Simulation summary

orthorhombic Co2MoTi3Si3 (No. 38) / DFT (r2SCAN) / volume of the conventional unit cell (18 atoms) 242.6 Å³
monoclinic GaIn3TeS3 (No. 6) / DFT (LDA) (remark: doubtful: it relaxed to a cell whose proportions differ from the given one's by over 8%) / volume of the conventional unit cell 188.4 Å³ / number of formula units Z 1